DFT results

When trigonal potassium hexafluoroplatinate(IV) (P-3m1) (temp. 300 K) is calculated with r2SCAN meta-GGA, the lattice contribution to the thermal conductivity parallel to a is 0.94 W/m-K, the phonon thermal conductivity along b is 0.94 W/m-K and the c-axis phonon thermal conductivity kph is 0.92 W/m-K.
We ran HSE06 with spin–orbit coupling on electrons in BaZnO2 (Cmcm) and found that its 300 K Seebeck coefficient when doped to 1e+18 carriers per cubic centimeter is -358 uV/K, its 300 K Seebeck coefficient when doped to 1e+19 carriers per cubic centimeter is -173 uV/K and its 300 K Seebeck coefficient when doped to 1e+20 carriers per cubic centimeter is -50 uV/K.
When hexagonal Ta6FeAs2 (P-62m) is calculated with r2SCAN meta-GGA, the E_form is -0.29 eV/atom.
When monoclinic BiSbTe2I2 (Pm) is calculated with r2SCAN+D3(BJ), the reciprocal of the direction-averaged inverse hole effective mass is 0.746 m₀.